First-principles data

compound  space group  method  result
Ti3Te2Se2  C2/m  r²SCAN  Ti 3d contribution to N(E_F) in states per eV per Ti atom 0.90; Te 5s contribution to N(E_F) in states per eV per Te atom 0.004; Te 5p contribution to N(E_F) in states per eV per Te atom 0.099; Se 4p contribution to N(E_F) in states per eV per Se atom 0.051
Co2Rh2Pt intermetallic  C2/m  r²SCAN  Co 3d contribution to N(E_F) in states per eV per Co atom 0.99; Rh 4d contribution to N(E_F) in states per eV per Rh atom 0.89; Pt 5d contribution to N(E_F) in states per eV per Pt atom 0.57
Sc3Rh2  P4/mmm  r²SCAN  Sc 3d contribution to N(E_F) in states per eV per Sc atom 0.45; Rh 4d contribution to N(E_F) in states per eV per Rh atom 0.25
ThPo2Cl2  C2/m  r2SCAN+rVV10  Th 6d contribution to N(E_F) in states per eV per Th atom 0.13; Th 5f contribution to N(E_F) in states per eV per Th atom 0.11; Po 6p contribution to N(E_F) in states per eV per Po atom 0.37; Cl 3p contribution to N(E_F) in states per eV per Cl atom 0.006
Mg4Ag5Al intermetallic  P4/mmm  r²SCAN  Ag 4d contribution to N(E_F) in states per eV per Ag atom 0.029; Al 3p contribution to N(E_F) in states per eV per Al atom 0.31
MgIn12Bi6 intermetallic  R-3m  r2SCAN+rVV10  In 5s contribution to N(E_F) in states per eV per In atom 0.15; In 5p contribution to N(E_F) in states per eV per In atom 0.31; Bi 6s contribution to N(E_F) in states per eV per Bi atom 0.041; Bi 6p contribution to N(E_F) in states per eV per Bi atom 0.65
Sc6HfZr3 intermetallic  P21/m  r²SCAN  Sc 3d contribution to N(E_F) in states per eV per Sc atom 0.91; Hf 5d contribution to N(E_F) in states per eV per Hf atom 1.12; Zr 4d contribution to N(E_F) in states per eV per Zr atom 1.05
Ba2Ag5GaAl4  Amm2  r²SCAN  Ba 5d contribution to N(E_F) in states per eV per Ba atom 0.60; Ag 4d contribution to N(E_F) in states per eV per Ag atom 0.043; Ga 4s contribution to N(E_F) in states per eV per Ga atom 0.056; Ga 4p contribution to N(E_F) in states per eV per Ga atom 0.35; Al 3p contribution to N(E_F) in states per eV per Al atom 0.33
La4PtAl  P21/m  r²SCAN  La 5d contribution to N(E_F) in states per eV per La atom 1.03; La 4f contribution to N(E_F) in states per eV per La atom 0.11; Pt 5d contribution to N(E_F) in states per eV per Pt atom 0.18; Al 3p contribution to N(E_F) in states per eV per Al atom 0.40
SrPdAg4 intermetallic  F-43m  r²SCAN  Sr 4d contribution to N(E_F) in states per eV per Sr atom 0.29; Pd 4d contribution to N(E_F) in states per eV per Pd atom 0.14; Ag 4d contribution to N(E_F) in states per eV per Ag atom 0.027
MgHfIr2 intermetallic  P4/mmm  r²SCAN  Hf 5d contribution to N(E_F) in states per eV per Hf atom 0.10; Ir 5d contribution to N(E_F) in states per eV per Ir atom 0.30
CuAuO2 (copper gold oxide)  P63/mmc  r²SCAN  Cu 3d contribution to N(E_F) in states per eV per Cu atom 0.31; Au 5d contribution to N(E_F) in states per eV per Au atom 0.37; O 2p contribution to N(E_F) in states per eV per O atom 0.17